According to r²SCAN, tetragonal LaCu2GaSi (P4/nmm, No. 129) has an rms Fermi velocity √⟨v_F²⟩ of 0.65 ×10⁶ m/s, an ω_log of 15 meV, a coupling-weighted RMS phonon energy of 20 meV, an electron-phonon coupling constant λ times mean square phonon energy of 160 meV², a phonon energy at 50% of the integrated e-ph coupling strength λ of 14 meV and a highest phonon energy ħω_max of 39 meV.
According to r²SCAN, orthorhombic AlO (Imm2, No. 44) (-1% biaxial strain in the (010) plane) has a volume of 14.4 Å³/atom.
According to r²SCAN, cubic LiTl2GaF6 (Fm-3m, No. 225) has a ⟨V_Bader⟩(Li) of 3.6 Å³, a ⟨V_Bader⟩(Tl) of 24.1 Å³, a ⟨V_Bader⟩(Ga) of 6.5 Å³ and a ⟨V_Bader⟩(F) of 13.3 Å³.
According to r²SCAN, monoclinic Mg17Al11Si (Cm, No. 8) has a resistivity–mean free path product along the worst axis of 23.7 ×10⁻¹⁶ Ω m².
At the r²SCAN+rVV10 level, Rh(001) bonded to Y2Si2O7(110) (remark: this method failed a lab check: a work of adhesion's change between two substrates) shows a work of separation of 1.35 J/m^2, a work of adhesion (lesser of the work of separation and twice the metal surface energy) of 1.35 J/m^2 and a wetting angle θ of 124 degrees.
At the r²SCAN level, orthorhombic CaNbO2N (Pmc2_1, No. 26) shows a formation energy per atom of -2.54 eV per atom.
According to r²SCAN+rVV10 with HSE06 band edges, a selenium antisite on the zinc site (Se(Zn)) in cubic Zn4TeSe3 (P-43m, No. 215) (remark: further charges may be stable) has an emission bandwidth at 300 K for hole capture by a center of charge -2 of 0.28 eV.
According to r²SCAN+rVV10, C11H13FN2O5 (P-1) has a calculated minimum vertical gap between the valence and conduction bands of 3.61 eV.
According to r²SCAN+rVV10, monoclinic CsNiS (C2/m, No. 12) has a wavelength at the reflectance minimum of 640 nm and a reflectivity at the bottom of the spectral dip of 12 %.
At the r²SCAN level, La2Ni7Ga12 (P-6) shows a mean atoms-in-molecules (AIM) charge on La of 1.48 e, a mean atoms-in-molecules (AIM) charge on Ni of -0.55 e and a mean atoms-in-molecules (AIM) charge on Ga of 0.07 e.
At the r²SCAN+rVV10 level, CsRbPtH4 (I-4m2) (+2% uniaxial strain along [100]) shows an elastic strain energy of 0.206 meV/atom and a σ (uniaxial, tension positive) of 0.188 GPa.
At the r²SCAN50 level, Cs2AgAuTe2 (P-6m2) (+0.5% uniaxial strain along [0001]) shows a calculated band gap Eg of 2.65 eV.
According to r²SCAN+rVV10, amorphous Zr51Ba28Ti21 oxide (remark: a learned potential made the glass; this method failed its lab check; its conductivities tend to be low) has a thermal conductivity (Allen-Feldman, 100 K) of 0.372 W/(m·K), a thermal conductivity (Allen-Feldman, 150 K) of 0.511 W/(m·K), a thermal conductivity (Allen-Feldman, 200 K) of 0.612 W/(m·K), a thermal conductivity (Allen-Feldman, 250 K) of 0.683 W/(m·K), a thermal conductivity (Allen-Feldman, 400 K) of 0.797 W/(m·K) and a thermal conductivity (Allen-Feldman, 500 K) of 0.831 W/(m·K).
At the DFT-LDA level, Pt4In3Ge4 (R-3m) shows a shear modulus μ of 26 GPa and a Young's modulus of 74 GPa.
According to r²SCAN+rVV10, rhombohedral Sn3GeTe4 (R3m, No. 160) has a volume of 31.2 Å³/atom.
At the r²SCAN level, tetragonal Sc2InGe2 (P4/mbm, No. 127) shows a volume of 19.8 Å³/atom.
At the rVV10 level, a sheet of HfSeTe (Pm) (1 layer) shows a D(E) averaged from about 0.2 eV below to about 0.2 eV above EF of 0.148 states/eV per atom.
According to r²SCAN, monoclinic La4B2N5 (C2/m, No. 12) has a mean atoms-in-molecules (AIM) charge on La of 1.82 e, a mean atoms-in-molecules (AIM) charge on B of 1.26 e and a mean atoms-in-molecules (AIM) charge on N of -1.96 e.
According to SG4, rhombohedral Zr2Se3 (R-3, No. 148) has a D(E) averaged from about 0.4 eV below to about 0.4 eV above EF of 0.487 states/eV per atom.
According to r²SCAN+rVV10, monoclinic Na2SrThS4 (P2/m, No. 10) has a hole mass along an axis tilted 5° from [101] of 0.84 m0, a hole effective mass along b of 3.3 m0 and a hole mass along an axis tilted 7° from [10−1] of 8.9 m0.
At the r²SCAN level, Ba2Ir2Ge2B (C2/m) shows a L* (CIELAB colour) of 66, a CIELAB a* (+ red, − green) of 4, a CIELAB b* of -4 and a CIELAB chroma of 6.
According to HSE, the oxygen self-interstitial (O(i)) in orthorhombic BaSbO(BO3) (Pnma, No. 62) (remark: further charges may be stable) has a (0/2-) transition level above the valence band of 2.63 eV and a (0/2-) transition level below the conduction band of 2.20 eV.
At the r²SCAN level, Mg14MnZn (P-6m2) shows a mean atoms-in-molecules (AIM) charge on Mg of 0.60 e, a mean atoms-in-molecules (AIM) charge on Mn of -4.14 e and a mean atoms-in-molecules (AIM) charge on Zn of -2.49 e.
At the r²SCAN level, monoclinic Li2ZrS3 (C2/m, No. 12) shows a calculated minimum vertical gap between the valence and conduction bands of 1.84 eV.
At the r²SCAN level, monoclinic Mn3Ga4 (C2/m, No. 12) shows a shear modulus μ of 38.7 GPa, a Young's modulus of 99.5 GPa, a Poisson's ratio (μ) of 0.29, a theoretical density of 6.78 g/cc, an incompressibility K of 76.9 GPa and an elastic anisotropy index Aᵁ of 1.9.
According to r²SCAN, trigonal Cs2PoF6 (P-3m1, No. 164) has a ΔE(VB1–VB2) of 1.70 eV.
According to r²SCAN, Co4Sc3Cr2V3O16 (P2) has a magnetization M of 0.00 μB per atom.
At the r²SCAN level, the (010) orthorhombic Sr5Nb5O17 surface (Pnnm, No. 58) shows a specific surface energy of 0.48 J/m^2.
At the r²SCAN level, SrFeCoGe2 (I-4m2) shows a per-atom electron population of the occupied Fe(3d) states of 6.8, an occupied Fe 3d band center relative to the Fermi level of -2.52 eV, a per-atom electron population of the occupied Co(3d) states of 7.9, an occupied Co 3d band center relative to the Fermi level of -2.01 eV, a per-atom electron population of the occupied Ge(4s) states of 1.6 and an occupied Ge 4s band center relative to the Fermi level of -8.82 eV.
According to r²SCAN+rVV10, tetragonal BeIn2Se4 (I-4, No. 82) has a volume of 25.1 Å³/atom.
According to HSE, monoclinic Ca2V3O8 (C2/m, No. 12) has an electronic contribution to the dielectric constant of 4.33, a n of 2.08, a n_max − n_min of 0.389, an electronic zero-frequency reflectivity R(0) of 0.123 and an electronic polarizability of 19.7 Å³ per formula unit.
At the r²SCAN+rVV10 level, monoclinic KGe2Se4 (Cm, No. 8) shows a hole effective mass along [101] of 1.6 m0, a hole effective mass along b of 3.6 m0 and a hole mass along an axis tilted 6° from [10−1] of 9.7 m0.